Computed values

| compound | symmetry | method | bulk modulus [GPa] |
|---|---|---|---|
| Na6CoS4 | P6_3mc | r2SCAN | 35 |
| Sc4Ru3Si | P4/mmm | r2SCAN | 137 |
| YBiCu2O2S2 | P4mm | r2SCAN | 97 |
| TiTaN | P4/nmm | PBEsol | 250 |
| Ca3CrO6 | R3 | MACE-MPA-0 (machine-learned potential) | 78 |
| MnNi7 | Fm-3m | r2SCAN | 205 |
| Ti3Mo13 | Amm2 | r2SCAN | 239 |
| In2CrTeO8 | Cmmm | r2SCAN | 190 |